Simulation summary

At the DFT-r2SCAN level, Os$_{3}$S$_{8}$ (osmium sulfide) (R$\bar{3}$, no. 148) shows a magnetization M of 0.0 μB/atom.

According to DFT-r2SCAN, VFeNiRh intermetallic (Pmmm, no. 47) has a magnetization M of 0.4 μB/atom.

At the DFT-r2SCAN level, Sr$_{2}$Rh$_{3}$ intermetallic (Cmce, no. 64) shows a magnetization M of 0.0 μB/atom.

At the DFT-r2SCAN level, Lu(SeO$_{3}$)Cl (Pnma, no. 62) shows a magnetization M of 0.0 μB/atom.

At the r²SCAN+rVV10 level, NaLi$_{2}$YP$_{2}$ (sodium lithium yttrium phosphide) (P$\bar{3}$m1, no. 164) shows a magnetization M of 0.0 μB/atom.

At the DFT-r2SCAN level, NaGaSe2 (I-42d) shows a magnetization M of 0.0 μB/atom.

According to DFT-r2SCAN, a (11$\bar{2}$0)-oriented surface of IrCo$_{3}$ intermetallic (P$\bar{6}$m2, no. 187) (thickness t = 5.2 Å) has a magnetization M of 1.6 μB/atom.

At the r²SCAN+U level, AuCr(SO$_{4}$)$_{2}$ (C2/m, no. 12) shows a magnetization M of 0.0 μB/atom.

At the DFT-HSE06 level, Zn$_{2}$BeO$_{3}$ (zinc beryllium oxide) (Cmc2$_{1}$, no. 36) shows a magnetization M of 0.0 μB/atom.

According to DFT-r2SCAN, NiCu (Fd-3m) has a magnetization M of 0.2 μB/atom.

At the DFT-r2SCAN level, MnGaPa$_{2}$O$_{8}$ (manganese gallium protactinium oxide) (C2/m, no. 12) shows a magnetization M of 0.0 μB/atom.

According to r²SCAN+U, Cd2PdNpO6 (C2/m) has a magnetization M of 0.0 μB/atom.

At the DFT-HSE06 level, As$_{2}$S$_{5}$ (Fdd2, no. 43) shows a magnetization M of 0.0 μB/atom.

At the DFT-r2SCAN level, the (10-10) surface of Fe7Co2 (P-3m1) (10.3 Å film) shows a magnetization M of 2.6 μB/atom.

At the optB86b-vdW level, LiOH·H$_{2}$O (C2/m, no. 12) shows a magnetization M of 0.0 μB/atom.

At the DFT-r2SCAN level, Ce$_{4}$CS$_{3}$ (P2/c, no. 13) shows a magnetization M of 0.0 μB/atom.

At the DFT-r2SCAN level, V$_{2}$W$_{4}$O$_{17}$ (vanadium tungsten oxide) (P2/m, no. 10) shows a magnetization M of 0.0 μB/atom.

At the AM05 level, BaAg2VSe2S2 (C2) shows a magnetization M of 0.1 μB/atom.

According to r²SCAN+U+rVV10, RbSrFe$_{2}$Br$_{8}$ (rubidium strontium iron bromide) (P1, no. 1) has a magnetization M of 0.0 μB/atom.

At the DFT-r2SCAN level, Cr$_{2}$Pd$_{6}$Pt intermetallic (Fmmm, no. 69) shows a magnetization M of 0.0 μB/atom.

According to DFT-r2SCAN, BiAsO4 (I41/a) has a magnetization M of 0.0 μB/atom.

According to r²SCAN+rVV10, Fr$_{2}$NiVS$_{4}$ (francium nickel vanadium sulfide) (Fddd, no. 70) has a magnetization M of 0.0 μB/atom.

At the r²SCAN+U+rVV10 level, TlMn$_{3}$I$_{8}$ (thallium manganese iodide) (R$\bar{3}$m, no. 166) shows a magnetization M of 1.2 μB/atom.

At the r²SCAN+U+rVV10 level, NaWF$_{6}$ (sodium tungsten fluoride) (P$\bar{1}$, no. 2) shows a magnetization M of 0.0 μB/atom.